{"compound": "Ag1 Au1 F8 Na2", "space_group": "#69", "method": "DFT-r2SCAN", "average high-frequency dielectric constant": 2.577, "orientationally averaged refractive index in the long-wavelength limit": 1.605}
{"compound": "RaSnO3", "space_group": "Pm-3m", "method": "DFT (LDA)", "remark": "doubtful: the k-mesh, or the interpolation on it, may be too coarse", "average high-frequency dielectric constant": 5.485}
{"compound": "CaMgTl2Cl6", "space_group": "R-3", "method": "DFT-PBEsol", "average high-frequency dielectric constant": 3.629, "orientationally averaged refractive index in the long-wavelength limit": 1.905, "extraordinary minus ordinary refractive index": -0.032}
{"compound": "ordered TlCl₀.₄Br₀.₆", "space_group": "#12", "method": "DFT-r2SCAN", "average high-frequency dielectric constant": 4.353, "orientationally averaged refractive index in the long-wavelength limit": 2.086}
{"compound": "Mg3 O7 Zn4", "space_group": "#160", "method": "DFT-PBEsol", "remark": "doubtful", "average high-frequency dielectric constant": 4.122, "orientationally averaged refractive index in the long-wavelength limit": 2.030}
{"compound": "La1 Mo2 N6 Y1", "space_group": "#38", "system": "-2.25% biaxial strain in the (010) plane, other dimensions held", "method": "DFT-PBEsol", "remark": "doubtful", "average high-frequency dielectric constant": 10.26, "orientationally averaged refractive index in the long-wavelength limit": 3.203}
{"compound": "C2 Rb1 S6 Sc1", "space_group": "#148", "method": "DFT-r2SCAN", "average high-frequency dielectric constant": 4.757, "orientationally averaged refractive index in the long-wavelength limit": 2.181}
{"compound": "Cs2 O3 Sn2", "space_group": "#166", "method": "GAM", "remark": "doubtful", "average high-frequency dielectric constant": 4.497, "orientationally averaged refractive index in the long-wavelength limit": 2.121}
{"compound": "CsInW2O8", "space_group": "P-3m1", "system": "-2% biaxial strain in the (10-10) plane", "method": "GAM", "average high-frequency dielectric constant": 2.795, "orientationally averaged refractive index in the long-wavelength limit": 1.672}
{"compound": "Al2 S2 Se2 Sr1", "space_group": "#66", "method": "DFT-PBEsol", "average high-frequency dielectric constant": 5.262, "orientationally averaged refractive index in the long-wavelength limit": 2.294}
{"compound": "HgGaAlTe4", "space_group": "I-4", "method": "DFT-PBEsol", "remark": "doubtful", "average high-frequency dielectric constant": 10.79, "orientationally averaged refractive index in the long-wavelength limit": 3.285}
{"compound": "MgBeH2F2", "space_group": "C2", "method": "DFT-r2SCAN", "average high-frequency dielectric constant": 1.889, "orientationally averaged refractive index in the long-wavelength limit": 1.375}